Within r2SCAN+rVV10, BaAgAmS3 (C2/m) is found to have a states at the Fermi level per eV per atom of its element (Ag 4d) of 0.041, a states at the Fermi level per eV per atom of its element (Ba 5d) of 0.053, a states at the Fermi level per eV per atom of its element (Am 6d) of 0.033, a states at the Fermi level per eV per atom of its element (Am 5f) of 1.45 and a states at the Fermi level per eV per atom of its element (S 3p) of 0.17. Mg4As3 (I-43d) was studied in r²SCAN, where its states at the Fermi level per eV per atom of its element (As 4s) equals 0.008 and its states at the Fermi level per eV per atom of its element (As 4p) equals 1.77. Within r²SCAN, hexagonal LaPdPb (P-62m, No. 189) is found to have a states at the Fermi level per eV per atom of its element (La 5d) of 0.38, a states at the Fermi level per eV per atom of its element (La 4f) of 0.040, a states at the Fermi level per eV per atom of its element (Pd 4d) of 0.11, a states at the Fermi level per eV per atom of its element (Pb 6s) of 0.033 and a states at the Fermi level per eV per atom of its element (Pb 6p) of 0.23. monoclinic Sc6Ge2BiTe3 (C2/m, No. 12) was studied in r²SCAN, where its states at the Fermi level per eV per atom of its element (Te 5p) equals 0.042. Within r²SCAN, hexagonal TaVGaC (P63mc, No. 186) is found to have a states at the Fermi level per eV per atom of its element (Ta 5d) of 0.47, a states at the Fermi level per eV per atom of its element (V 3d) of 1.09, a states at the Fermi level per eV per atom of its element (Ga 4s) of 0.005, a states at the Fermi level per eV per atom of its element (Ga 4p) of 0.13 and a states at the Fermi level per eV per atom of its element (C 2p) of 0.052. Sr2Pd3AuGa4 (P-4m2) was studied in r²SCAN, where its states at the Fermi level per eV per atom of its element (Sr 4d) equals 0.48, its states at the Fermi level per eV per atom of its element (Pd 4d) equals 0.22, its states at the Fermi level per eV per atom of its element (Au 5d) equals 0.12, its states at the Fermi level per eV per atom of its element (Ga 4s) equals 0.067 and its states at the Fermi level per eV per atom of its element (Ga 4p) equals 0.59. cubic LaYRhZn (F-43m, No. 216) was studied in r²SCAN, where its states at the Fermi level per eV per atom of its element (La 5d) equals 0.68, its states at the Fermi level per eV per atom of its element (La 4f) equals 0.087, its states at the Fermi level per eV per atom of its element (Y 4d) equals 0.52, its states at the Fermi level per eV per atom of its element (Rh 4d) equals 0.38 and its states at the Fermi level per eV per atom of its element (Zn 3d) equals 0.011. orthorhombic Sr3Zn11 (Immm, No. 71) was studied in r²SCAN, where its states at the Fermi level per eV per atom of its element (Sr 4d) equals 0.65 and its states at the Fermi level per eV per atom of its element (Zn 3d) equals 0.006. Within r²SCAN, orthorhombic Nb2Pd8Ga (Immm, No. 71) is found to have a states at the Fermi level per eV per atom of its element (Nb 4d) of 1.00, a states at the Fermi level per eV per atom of its element (Pd 4d) of 0.19, a states at the Fermi level per eV per atom of its element (Ga 4s) of 0.029 and a states at the Fermi level per eV per atom of its element (Ga 4p) of 0.17. Within r²SCAN, rhombohedral InTiS2 (R-3m, No. 166) is found to have a states at the Fermi level per eV per atom of its element (In 5s) of 0.14, a states at the Fermi level per eV per atom of its element (In 5p) of 0.35, a states at the Fermi level per eV per atom of its element (Ti 3d) of 1.32 and a states at the Fermi level per eV per atom of its element (S 3p) of 0.11. orthorhombic Pt2RhAl (Fmmm, No. 69) was studied in r²SCAN, where its states at the Fermi level per eV per atom of its element (Pt 5d) equals 0.51, its states at the Fermi level per eV per atom of its element (Rh 4d) equals 0.99 and its states at the Fermi level per eV per atom of its element (Al 3p) equals 0.14. orthorhombic Sr2Pt2Ge (Fdd2, No. 43) was studied in r²SCAN, where its states at the Fermi level per eV per atom of its element (Sr 4d) equals 0.30, its states at the Fermi level per eV per atom of its element (Pt 5d) equals 0.15, its states at the Fermi level per eV per atom of its element (Ge 4s) equals 0.045 and its states at the Fermi level per eV per atom of its element (Ge 4p) equals 0.33. Ti4V2Ga3C3 (C2/c) was studied in r²SCAN, where its states at the Fermi level per eV per atom of its element (Ti 3d) equals 0.66, its states at the Fermi level per eV per atom of its element (V 3d) equals 1.02, its states at the Fermi level per eV per atom of its element (Ga 4s) equals 0.013, its states at the Fermi level per eV per atom of its element (Ga 4p) equals 0.11 and its states at the Fermi level per eV per atom of its element (C 2p) equals 0.027. orthorhombic La6MnSb15 (Imm2, No. 44) was studied in r2SCAN+rVV10, where its states at the Fermi level per eV per atom of its element (La 5d) equals 0.15, its states at the Fermi level per eV per atom of its element (La 4f) equals 0.052, its states at the Fermi level per eV per atom of its element (Mn 3d) equals 0.34, its states at the Fermi level per eV per atom of its element (Sb 5s) equals 0.037 and its states at the Fermi level per eV per atom of its element (Sb 5p) equals 0.27. Within r²SCAN, tetragonal WPt5Cu2 (I4/mmm, No. 139) is found to have a states at the Fermi level per eV per atom of its element (W 5d) of 2.16, a states at the Fermi level per eV per atom of its element (Pt 5d) of 0.67 and a states at the Fermi level per eV per atom of its element (Cu 3d) of 0.31. monoclinic WRhIr (P21/m, No. 11) was studied in r²SCAN, where its states at the Fermi level per eV per atom of its element (W 5d) equals 0.53, its states at the Fermi level per eV per atom of its element (Rh 4d) equals 0.58 and its states at the Fermi level per eV per atom of its element (Ir 5d) equals 0.50. Within r²SCAN, monoclinic ZrNbO4 (P21/c, No. 14) is found to have a states at the Fermi level per eV per atom of its element (Zr 4d) of 0.051, a states at the Fermi level per eV per atom of its element (Nb 4d) of 0.83 and a states at the Fermi level per eV per atom of its element (O 2p) of 0.051. orthorhombic Y4CoPd3 (Pmm2, No. 25) was studied in r²SCAN, where its states at the Fermi level per eV per atom of its element (Y 4d) equals 0.77, its states at the Fermi level per eV per atom of its element (Pd 4d) equals 0.11 and its states at the Fermi level per eV per atom of its element (Co 3d) equals 0.55. hexagonal CaAg3Al (P63/mmc, No. 194) was studied in r²SCAN, where its states at the Fermi level per eV per atom of its element (Ca 3d) equals 0.45, its states at the Fermi level per eV per atom of its element (Ag 4d) equals 0.051 and its states at the Fermi level per eV per atom of its element (Al 3p) equals 0.61. tetragonal La2CuGa7 (P4mm, No. 99) was studied in r²SCAN, where its states at the Fermi level per eV per atom of its element (La 5d) equals 0.29, its states at the Fermi level per eV per atom of its element (La 4f) equals 0.097, its states at the Fermi level per eV per atom of its element (Cu 3d) equals 0.088, its states at the Fermi level per eV per atom of its element (Ga 4s) equals 0.041 and its states at the Fermi level per eV per atom of its element (Ga 4p) equals 0.16. Ba2Ag3Zn4In (P-4m2) was studied in r²SCAN, where its states at the Fermi level per eV per atom of its element (Ba 5d) equals 0.97, its states at the Fermi level per eV per atom of its element (Ag 4d) equals 0.041, its states at the Fermi level per eV per atom of its element (Zn 3d) equals 0.006, its states at the Fermi level per eV per atom of its element (In 5s) equals 0.038 and its states at the Fermi level per eV per atom of its element (In 5p) equals 0.82. Within r²SCAN, tetragonal MgMnRh4Al2 (P4/mmm, No. 123) is found to have a states at the Fermi level per eV per atom of its element (Mn 3d) of 0.39, a states at the Fermi level per eV per atom of its element (Rh 4d) of 0.55 and a states at the Fermi level per eV per atom of its element (Al 3p) of 0.16. hexagonal Ti5ZnSn3 (P63/mcm, No. 193) was studied in r²SCAN, where its states at the Fermi level per eV per atom of its element (Ti 3d) equals 0.97, its states at the Fermi level per eV per atom of its element (Zn 3d) equals 0.014, its states at the Fermi level per eV per atom of its element (Sn 5s) equals 0.006 and its states at the Fermi level per eV per atom of its element (Sn 5p) equals 0.081. LaNiSn (C2/m) was studied in r²SCAN, where its states at the Fermi level per eV per atom of its element (La 5d) equals 0.87, its states at the Fermi level per eV per atom of its element (La 4f) equals 0.092, its states at the Fermi level per eV per atom of its element (Ni 3d) equals 0.50, its states at the Fermi level per eV per atom of its element (Sn 5s) equals 0.029 and its states at the Fermi level per eV per atom of its element (Sn 5p) equals 0.42.